DFT results

Crystal; Space group; System; observed; Method; Remark; Formation energy [eV/atom]
LiI; P63mc; -; LiI (cubic, Fm-3m): formation enthalpy -271 kJ/mol; r2SCAN+rVV10; -; -1.36
triclinic C10H20O3S2; P-1, No. 2; -; -; r2SCAN+rVV10; -; -0.24
trigonal BaOsFeO6; P-31m, No. 162; -; -; MS-B86bl; doubtful: it includes the strain energy of another functional's geometry; -1.35
orthorhombic MgNi6Ga6; Immm, No. 71; -; -; r2SCAN meta-GGA; -; -0.36
rhombohedral MgLa2SiO6; R-3, No. 148; -; -; BEEF-vdW; -; -3.22
trigonal CaHfZrN3; P-3m1, No. 164; -; -; r2SCAN meta-GGA; -; -1.85
Co2Mn0.75V0.25Al; Fm-3m; random alloy; -; r2SCAN meta-GGA; -; -0.40
orthorhombic Np3O8; Cmmm, No. 65; -; -; r2SCAN+U; -; -3.05
hexagonal LaIr3Zn2; P6/mmm, No. 191; -; -; r2SCAN meta-GGA; -; -0.52
tetragonal Ce2CdN2Se2; P4_2/nmc, No. 137; -; -; r2SCAN meta-GGA; -; -1.56
Zr2ZnIn; P4/mmm; -; -; PET-MAD-S 1.6 (machine-learned potential); -; -0.36
monoclinic AgSb3S5; C2/m, No. 12; -; -; r2SCAN meta-GGA; -; -0.25
rhombohedral Ag6HfF12; R-3, No. 148; -; -; r2SCAN meta-GGA; -; -1.97
trigonal Pb2SnSSe2; P-3m1, No. 164; -; -; DFT-LDA; -; -0.52
monoclinic Cs2BaCd2Te4; C2/m, No. 12; -; -; HSE06 hybrid DFT; -; -1.17
C11H15N5O6; P21; -; -; r2SCAN+rVV10; -; -0.32
InAlTe3; Cc; -; -; r2SCAN+rVV10; -; -0.47
BaNb2O6; Pbam; -; -; r2SCAN+rVV10; -; -3.18
triclinic In2CrTiF8; P-1, No. 2; -; -; r2SCAN+U+rVV10; -; -2.87
monoclinic SnPbGe2; Cc, No. 9; -; -; AM05; doubtful: it includes the strain energy of another functional's geometry; 0.18
L12 UAl3; -; spin polarization neglected; UAl3 (Pm-3m): formation enthalpy -114.3 kJ/mol, or -0.2962 eV/atom; r2SCAN meta-GGA; -; -0.08
trigonal ScAl3S4F4; P3m1, No. 156; -; -; GAM; doubtful: it includes the strain energy of another functional's geometry; -1.81
tetragonal BaLaV2O6; P4_2/mmc, No. 131; -; -; r2SCAN+U; -; -3.08
Sn3Ge; Cc; -; -; DFT (PBEsol); -; 0.05